Calculated properties

r2SCAN+U run on Rb₂UIBr₅ [Cm] finished: DOS effective mass m_d* of the conduction band = 5.6 mₑ, effective density of states at the conduction band edge at room temperature = 3.4e+20 per cm³, separation between the lowest conduction band and the next one of the same spin = 0.01 eV, energy distance to the bottom of the conduction band of opposite spin = 1.04 eV, effective mass of holes = 6.7 mₑ, effective hole mass for density of states calculations = 4.3 mₑ